First-principles data

## S in place of Si at the interface of NiSi2(001) on Si(001), 1.69×10¹⁴ per cm²
HSE results
remark: a lone dopant may differ; an idealized interface; the same calculation in r2SCAN failed its lab check
electron barrier: 0.33 eV
hole barrier: 0.82 eV